Calculated properties

When melt-quenched amorphous Si₀.₂₅C₀.₅₂H₀.₂₃ (2.574 g/cm3) is calculated with r2SCAN+rVV10 (remark: a learned potential made the glass; this method failed its lab check; its conductivities tend to be low), the thermal conductivity at 600 K from Allen-Feldman theory is 1.31 W m⁻¹ K⁻¹.
We ran r²SCAN on NiZn₄ intermetallic (space group #198) (spin-orbit: if heavy) and found that its r2SCAN square-wire resistivity ρ (w = 8 nm, T = 300 K, any SOC correction included) is 35.6 uOhm cm.
We ran r²SCAN on CoInSn₂ intermetallic (space group #12) and found that its theoretical energy band gap is 0.00 eV.
When Nb2PdSi2 (space group Immm) is calculated with HSE03 (remark: without LO-TO splitting), the highest optical phonon frequency at Γ is 493 cm^-1.
We ran r²SCAN on rhenium molybdenum telluride (ReMo₂Te₆) (space group #12) and found that its D(E) averaged from about 0.2 eV below to about 0.2 eV above EF is 0.564 states/eV per atom.
We ran r2SCAN+rVV10 on C₆H₁₄Mo₂N₂O₈S₄Zn (space group #4) and found that its N 2p electron count per atom (filled states) is 3.9, its DOS-weighted average of E − E_VBM over occupied N 2p states is -5.70 eV, its H 1s electron count per atom (filled states) is 0.5, its DOS-weighted average of E − E_VBM over occupied H 1s states is -6.46 eV, its Zn 3d electron count per atom (filled states) is 10 and its DOS-weighted average of E − E_VBM over occupied Zn 3d states is -5.48 eV.
We ran r²SCAN on barium ruthenium zinc phosphide (BaRuZnP) (space group #129) and found that its interband ε2 at 0.5 eV is 28, its interband ε2 at 0.75 eV is 22, its interband ε2 at 1 eV is 21, its interband ε2 at 1.25 eV is 24, its interband ε2 at 1.5 eV is 16 and its interband ε2 at 2 eV is 13.
We ran r2SCAN with HSE06 band edges on the N_O defect in strontium zinc oxide (Sr₂ZnO₃) (space group #62) (site 4c at 0.02 0.25 0.4, in the growth that favours it most) and found that its energy of formation for net charge 0 with the electron chemical potential at the VBM is 2.24 eV and its energy of formation for net charge -1 with the electron chemical potential at the VBM is 4.49 eV.
When a (110) slab of CaSc₄Ni₅ intermetallic (space group #123) (9.0 Å film) is calculated with r2SCAN+rVV10, the WF is 3.41 eV.
We ran r²SCAN on Ba2NbWN5 (space group Cmc21) (at 300 K) and found that its κL is 3.5 W m⁻¹ K⁻¹, its isotopically pure lattice thermal conductivity is 3.5 W m⁻¹ K⁻¹, its lattice thermal conductivity at a grain size of 100 nm is 2.7 W m⁻¹ K⁻¹, its lattice contribution to the thermal diffusivity is 1.8 mm²/s, its isochoric volumetric heat capacity is 1.91 MJ/(m³ K) and its heat-capacity-weighted phonon–phonon linewidth in per cent of frequency is 2.3.
When Fe₄Rh intermetallic (space group #87) is calculated with r²SCAN, the elastic constant C16 is 18.3 GPa.
When nickel titanium fluoride (NiTiF₆) (space group #225) is calculated with r2SCAN+U, the EFG asymmetry parameter η at the F site is 0.00.